First-principles data

| compound | space group | case | theory | remark | result | measured |
|---|---|---|---|---|---|---|
| C18H20N2NiO4 | P-1 | - | r2SCAN+rVV10 | - | bandgap pressure coefficient αP -31.7 meV/GPa; calculated ∂Eg/∂(ln V) 0.39 eV; calculated hydrostatic deformation potential of the lowest direct gap (dE/d ln V) 0.37 eV; hydrostatic bulk modulus 12.4 GPa | - |
| Ti2Zr2Mg3 | Cmmm | - | DFT-r2SCAN | - | interband ε2 at 0.5 eV 58; interband ε2 at 0.75 eV 53; interband ε2 at 1 eV 49; interband ε2 at 1.25 eV 47; interband ε2 at 1.5 eV 43; interband ε2 at 2 eV 33 | - |
| MgHg3S2Se2 | Cmm2 | - | DFT-HSE06 | - | calculated direct gap Eg,dir 0.986 eV; hole effective mass (harmonic mean over directions) 0.264 m_0 | - |
| Li2PbTeO6 | R3 | - | DFT-r2SCAN | - | E above hull 9 meV/atom; cohesive energy (E_coh) 3.99 eV/atom; theoretical density 6.77 g/cc; ΔEf with SOC -1.426 eV/atom | - |
| C:H glass (60 at.% C and 40 at.% H, density 2.391 g/cm³) | - | - | r2SCAN+rVV10 | a learned potential made the glass; the glass is under strong stress; this method failed its lab check; its conductivities tend to be low | κ at 300 K in the Allen-Feldman model 1.48 W/m·K; coefficient of thermal diffusivity at 300 K 0.748 mm²/s | - |
| rubidium cobalt trifluoride | Pm-3m | - | rev-vdW-DF2 | - | heat of formation -2.29 eV/atom | - |
| BaScTe2F | P4/mmm | - | r2SCAN+rVV10 | - | elastic stiffness C11 112 GPa; elastic stiffness C12 30.8 GPa; elastic stiffness C13 20.8 GPa; elastic stiffness C33 135 GPa; elastic stiffness C44 27.8 GPa; elastic stiffness C66 27.3 GPa | - |
| AuLa6S5 | C2/m | - | r2SCAN+rVV10 | - | electron occupation of the 5d subshell per lanthanum atom 2.1; electron occupation of the 4f subshell per lanthanum atom 0.2; La 4f-band center vs. EF (occupied states) -2.80 eV; electron occupation of the 5d subshell per gold atom 9.5; Au 5d-band center vs. EF (occupied states) -5.33 eV; electron occupation of the 3p subshell per sulfur atom 4.5 | - |
| Ta4Ti2Ba7O21 | R-3m | evaluated at temperature T = 300 K | DFT-r2SCAN | - | 50% thermal conductivity accumulation frequency at 100 nm grain size 63 1/cm; 90% thermal conductivity accumulation frequency at 100 nm grain size 321 1/cm | - |
| Hf3UC4 | R-3m | - | DFT-r2SCAN | - | volume per atom 13.2 Å³/atom | - |
| IrNi2Fe3 | Cmmm | - | DFT-r2SCAN | - | maximum spin moment within an atomic sphere 3.00 Bohr magnetons | - |
| HfCaK2Se4 | P2/m | - | r2SCAN+rVV10 | - | E above hull 27 meV/atom; cohesive energy (E_coh) 4.45 eV/atom; theoretical density 4.66 g/cc; ΔEf with SOC -1.756 eV/atom | - |
| NbHf3Sc4N8 | R-3m | - | DFT-r2SCAN | - | wavelength of the dip in reflectivity 460 nm; R at the reflectance dip 8 % | - |
| Al10Mn2La | Cmcm | - | DFT-r2SCAN | - | volume per atom 16.7 Å³/atom | - |
| Co3Zr2Sc | P4/mmm | - | DFT-r2SCAN | - | shortest Zr–Co bond length 2.72 Å; shortest Sc–Co bond length 2.80 Å | - |
| Zn–In–Sn–Al–O glass (14.3 at.% Zn, 11 at.% In, 9.8 at.% Sn, 5.7 at.% Al and 59.1 at.% O) | - | - | r2SCAN+rVV10 | a learned potential made the glass | density (d) 5.981 g/cc; tensile modulus 112.623 GPa; ⟨CN_cation⟩ 5.049; average bond distance 2.039 Å; ΔE_form -1.916 eV/atom | - |
| Li2O | Fm-3m | - | the RPA on formation and cohesion (on r2SCAN's orbitals) | - | RPA cohesive energy 3.82 eV/atom; compound formation energy from RPA total energies -2.047 eV/atom | cohesive energy = 4.16 eV per atom, formation enthalpy = -140 kcal/mol |
| Mg3ZnSe4 | Pmn21 | (010) surface | r2SCAN+rVV10 | - | surface IP 6.41 eV | - |
| CuMgYP2 | P3m1 | - | DFT-r2SCAN | signs depend on the cell's orientation | piezoelectric coefficient d15 -8.0 pC/N; piezoelectric coefficient d22 2.6 pC/N; piezoelectric coefficient d31 -9.4 pC/N; piezoelectric coefficient d33 40.8 pC/N | - |
| BeMgSe2 | I-42d | - | AMSET without the carriers' screening of phonons (r2SCAN's bands fitted to HSE06's, with spin-orbit coupling) | - | AMSET-calculated electron mobility μe at 900 K 22 cm² V⁻¹ s⁻¹; maximum n-type power factor at 900 K (AMSET) 10.2 μW/(cm K²); S (AMSET, ne = 10¹⁹ cm⁻³, T = 900 K) -325 μV K⁻¹; maximum n-type thermoelectric figure of merit at 900 K for an assumed κL 0.40; electron drift mobility along the second-best axis at T = 900 K from AMSET 23 cm² V⁻¹ s⁻¹; electron POP scattering rate at 900 K (undoped crystal) 194.1 per ps | - |
| MgSc3N | Pm-3m | - | DFT-r2SCAN | - | free-carrier plasma energy without interband screening 1.17 eV; lowest plasmon energy 12.59 eV; solar absorptance at zero transmittance 54 %; light transmittance τv of a 10 nm layer 33 %; average imaginary part of the interband relative permittivity (800–2500 nm) 20 | - |
| tantalum disilicide | I4/mmm | - | DFT-r2SCAN | - | calculated band gap 0.00 eV | TaSi2 (P6222): band gap = 0 eV (a metal, no gap) |
| Ga5Au2Sr | C2/m | - | DFT-r2SCAN | - | mean atoms-in-molecules (AIM) basin volume for Sr 19.2 Å3; mean atoms-in-molecules (AIM) basin volume for Au 25.8 Å3; mean atoms-in-molecules (AIM) basin volume for Ga 17.9 Å3 | - |
| α-Ti2Se(100) on top of TiSi2(010) [Cmcm] | - | - | r2SCAN+rVV10 | - | work of separation per unit area 3.63 J/m2; minimum interfacial distance 2.51 Å; Φ(Ti2Se) − Φ(TiSi2) -0.420 eV | - |
| Zn16GeSi16Sb31 | C2 | - | HSEsol | - | theoretical density 5.20 g/cc; energy relative to competing phases 52 meV/atom | - |
| Bi12Pt4Ba | Im-3 | - | r2SCAN+rVV10 | - | interband ε2 at 0.5 eV 85; interband ε2 at 0.75 eV 37; interband ε2 at 1 eV 29; interband ε2 at 1.25 eV 37; interband ε2 at 1.5 eV 36; interband ε2 at 2 eV 24 | - |
| MgP2 | Cmce | - | DFT-r2SCAN | - | volume per atom 18.8 Å³/atom | - |
| Mn3Pt | Pmmn | - | DFT-r2SCAN | - | absolute local spin moment on Pt including SOC 0.15 Bohr magnetons | - |
| Zn3Cu6As4S12 | R3 | - | DFT-r2SCAN | - | hole effective mass mh* in the (001) plane 0.63 m_0; hole effective mass along [001] 1.4 m_0 | - |
| AlLa4LiO8(131) | Cmmm | - | DFT-r2SCAN | - | surface energy 0.91 J/m2 | - |
| CuRuO4 | P21/c | 99Ru Mössbauer spectrum | DFT-r2SCAN | - | isomer shift (IS) at the Ru site relative to Ru metal 0.19 mm/s; Ru quadrupole coupling constant -0.95 mm/s; electric field gradient Vzz at Ru -12.3 ×10²¹ V/m²; asymmetry parameter η of the Ru EFG tensor 0.97 | - |
| Pd6InTe | P4/mmm | uniaxially strained by +2% along [110] | DFT-HSE06 | - | DOS within ~0.2 eV of EF 0.306 states/eV per atom; strain energy 2.434 meV/atom; tension-positive uniaxial stress 2.360 GPa | - |